DFT results

We ran r²SCAN on NbRhAl2 [P4/mmm] and found that its ρph(300 K) in the ab plane is 10.74 micro-ohm cm, its phonon-limited resistivity along the c axis at 300 K is 15.10 micro-ohm cm, its EPC constant λ is 0.247 and its 300 K electron mean free path is 13.78 nm.
When hexagonal SrPt3Cu2 [P6/mmm] is calculated with r²SCAN, the ρph(300 K) in the ab plane is 22.39 micro-ohm cm, the phonon-limited resistivity along the c axis at 300 K is 16.22 micro-ohm cm, the EPC constant λ is 0.250 and the 300 K electron mean free path is 11.05 nm.
When tetragonal LaRhAl4Si2 [P4/mmm] is calculated with r²SCAN, the ρph(300 K) in the ab plane is 30.23 micro-ohm cm, the phonon-limited resistivity along the c axis at 300 K is 47.06 micro-ohm cm, the EPC constant λ is 0.464 and the 300 K electron mean free path is 6.903 nm.
When tetragonal Pd3Au [I4/mmm] is calculated with PBEsol, the ρph(300 K) in the ab plane is 9.035 micro-ohm cm, the phonon-limited resistivity along the c axis at 300 K is 12.66 micro-ohm cm, the EPC constant λ is 0.238 and the 300 K electron mean free path is 12.49 nm.
When Hf3NbC4 [P4/mmm] (on the lattice of Hf3ZrC4) is calculated with r²SCAN, the ρph(300 K) in the ab plane is 31.42 micro-ohm cm, the phonon-limited resistivity along the c axis at 300 K is 21.57 micro-ohm cm, the EPC constant λ is 0.627 and the 300 K electron mean free path is 6.681 nm.
We ran PBEsol on ZrNiSn [P63mc] (remark: doubtful) and found that its ρph(300 K) in the ab plane is 32.44 micro-ohm cm, its phonon-limited resistivity along the c axis at 300 K is 78.56 micro-ohm cm, its EPC constant λ is 0.105 and its 300 K electron mean free path is 27.81 nm.
We ran PBEsol on hexagonal MoCu3 [P63/mmc] (cell parameters taken from MoIr3) and found that its ρph(300 K) in the ab plane is 78.92 micro-ohm cm, its phonon-limited resistivity along the c axis at 300 K is 73.03 micro-ohm cm, its EPC constant λ is 0.429 and its 300 K electron mean free path is 2.318 nm.
When ThCr2Si2-type BaRh2As2 [I4/mmm] is calculated with PBEsol, the ρph(300 K) in the ab plane is 35.21 micro-ohm cm, the phonon-limited resistivity along the c axis at 300 K is 34.77 micro-ohm cm, the EPC constant λ is 0.474 and the 300 K electron mean free path is 4.470 nm.